First-principles data

Compound	Space group	Case	Theory	Result
AlZn2CaSi	I-4m2	-	DFT (r2SCAN)	real relative permittivity (n² − k²) at 633 nm 15; imaginary part of the dielectric function at 633 nm 23
CrMg2CaN4	Pmn21	evaluated at temperature T = 600 K	DFT (r2SCAN)	frequency at which the normalised accumulated lattice thermal conductivity reaches 50% 76 cm^-1; frequency at which the normalised accumulated lattice thermal conductivity reaches 90% 254 cm^-1
ordered Sr0.25Ca0.75O	Pm-3m	-	DFT (r2SCAN)	D_calc 3.83 g cm⁻³; formation energy ΔE_cp relative to the most competing phases 45 meV atom⁻¹; cohesive energy E_c 5.54 eV per atom
o-zirconium(IV) nitride	-	temperature: 300, mass of: Zr, mass: 149.4	Boltzmann equation in r²SCAN, with Zr's mass set to 149.4	wave-like tunneling fraction of the lattice thermal conductivity at room temperature from the Boltzmann transport equation in r2SCAN with the mass of one element altered 10.67 %; relative weight of four-phonon processes in the scattering of heat-conducting phonons at room temperature after changing the mass of one atomic species (r2SCAN Boltzmann transport) 7.8 %; phonon MFP at 50% κ_L accumulation at room temperature from the r2SCAN BTE with the atomic mass of one element modified 11.8 nm; lattice thermal conductivity along the a axis at room temperature from the Boltzmann transport equation in r2SCAN with the atomic mass of one element changed 2.86 W/m-K; κ_l,b (300 K, BTE, r2SCAN, mass substitution on one element) 7.86 W/m-K; r²SCAN Boltzmann transport lattice thermal conductivity κ_lat along c at room temperature with an artificial mass for one element 3.91 W/m-K
TaYS4	C2/c	-	r²SCAN+rVV10	G 18.7 GPa; elastic modulus (E) 45.7 GPa; Poisson's ratio σ 0.22; D_calc 4.61 g cm⁻³; bulk modulus under hydrostatic loading 12.7 GPa; universal anisotropic index 5.6
Li3LaAs2	Pmn21	-	DFT (r2SCAN)	volume 20.5 Å³ per atom
Nb2P4O15	P21	N at the O position, at (0.48, 0.77, 0.72), Wyckoff 2a	hybrid DFT (HSE06)	ε(+3/+2) − E_v 0.24 eV; E_c − ε(+3/+2) 5.10 eV; ε(+2/+1) − E_v 1.47 eV; E_c − ε(+2/+1) 3.87 eV; ε(+1/-1) − E_v 2.71 eV; E_c − ε(+1/-1) 2.63 eV
Eu2K5Si4O13F	P21/m	-	r²SCAN shifted to the HSE06 gap	n_∞ 1.58; high-frequency dielectric constant 2.51; refractive index at 589 nm 1.60; zero-frequency electronic birefringence Δn(0) 0.039; birefringence at a wavelength of 589 nm 0.046; V_d 44
Fe2Ra2LiN3	C2/c	-	DFT (r2SCAN)	convex hull distance ΔE_hull 0.0 meV atom⁻¹; cohesive energy E_c 4.07 eV per atom; D_calc 6.97 g cm⁻³; formation energy with SOC -0.547 eV per atom
ordered NbPtS3.5Te0.5	Pm	-	r²SCAN+D3(BJ)	volume 21.2 Å³ per atom
MnGa2Br6Cl2	C2/m	-	hybrid DFT (HSE06)	calculated smallest direct band-gap energy E_g,dir 4.11 eV
PdKCsS2	Imm2	-	r²SCAN+rVV10	electron effective mass for density of states calculations 3.8 m_e; effective density of states in the conduction band at room temperature 1.9e+20 cm^-3; energy distance from the lowest conduction band to the next 2.23 eV; effective hole mass 1.3 m_e; valence-band density-of-states effective mass 1.4 m_e; 300 K effective density of valence-band states N_V 4.3e+19 cm^-3